{"compound": "CdB2O2(OH)4", "space_group": "C2/c", "method": "r2SCAN shifted to the HSE06 gap", "direct absorption onset at α = 1 μm⁻¹ [eV]": 6.74, "calculated absorption onset relative to the band gap [eV]": 0.72, "direct absorption onset at α = 10 μm⁻¹ [eV]": 7.14, "α at 589 nm (direct transitions only) [per μm]": 0.00, "η_max of an ideal 0.5 μm thick solar cell (direct transitions only) [%]": 0.0}